First-principles data

## CoVO4 [Cmcm], element: Li
r2SCAN+U+rVV10 results
mean potential for lithium intercalation: 4.03 V
Li insertion capacity: 148 mAh/g